Simulation summary

Boltzmann equation in r2SCAN+rVV10 predicts that sulvanite-type copper niobium selenide has an off-diagonal share of the lattice thermal conductivity at room temperature from r2SCAN Boltzmann transport of 1.33 %, a max-to-min anisotropy ratio of the phonon thermal conductivity at room temperature from r²SCAN BTE calculations of 1.00, a r2SCAN BTE phonon thermal conductivity κph in the direction of poorest heat conduction at room temperature of 6.07 W/(m K), a mean relative phonon linewidth at room temperature (BTE, r2SCAN) of 1.47 % and an orientation-averaged phonon thermal conductivity at room temperature from r²SCAN Boltzmann transport calculations of 6.07 W/(m K). r2SCAN meta-GGA gives Nb₂Sr₄O₉ [No. 15] an E_f of -3.18 eV per atom. r2SCAN meta-GGA gives SnPdTi₆ [No. 200] a total EPC strength λ of 0.660 and an average distance an electron travels between collisions at room temperature of 1.603 nm. r2SCAN meta-GGA predicts that CuAg₂CaF₆ [No. 14] has a V/N of 13.8 Å^3/atom. HSE06 hybrid DFT gives Na2FeTeO6 [R3] a maximum absolute site-projected moment within Fe spheres of 3.38 Bohr magnetons and a maximum absolute site-projected moment within O spheres of 0.12 Bohr magnetons. r2SCAN+rVV10 gives RbNaPu2Br8 [P2/m] a modulus of the Pu atomic spin moment with SO coupling of 4.61 Bohr magnetons. r2SCAN+U predicts that PuH₂S₃O₁₂ [No. 2] has a modulus of the Pu atomic spin moment with SO coupling of 3.47 Bohr magnetons and a total spin moment (SOC included) of 3.85 μB per formula unit. r2SCAN meta-GGA predicts that Y2ScMg [Imm2] has a L* value of 80, a CIELAB a* of 0.00, a CIE 1976 b* coordinate of 3 and a CIELAB chroma C* of 3. r2SCAN meta-GGA predicts that RhMgBi₂O₆ [No. 14] has a V/N of 12.2 Å^3/atom. r2SCAN+rVV10 gives InLaCs₂Cl₆ [No. 14] an E_f of -2.26 eV per atom. HISS gives Ag₂MgSiSe₄ [No. 82] (on the lattice of MgAg2SiS4) a theoretical minimum vertical band gap of 3.236 eV. HSE06 hybrid DFT gives strontium selenite (SrSeO₃) [No. 62] a lattice parameter a of 12.62 Å, a lattice parameter b of 5.512 Å, a unit-cell parameter c of 4.460 Å, a density of 4.592 g/cm³, a mean nearest-neighbour distance of 1.881 Å and a minimum interatomic distance of 1.685 Å.